According to HSE06 + spin-orbit coupling, negative charge carriers (e⁻) in pekovite (SrSi₂B₂O₈) has a S (300 K, doping 1e+18 cm⁻³) of -409 uV/K, a S (300 K, doping 1e+19 cm⁻³) of -218 uV/K and a S (300 K, doping 1e+20 cm⁻³) of -71 uV/K.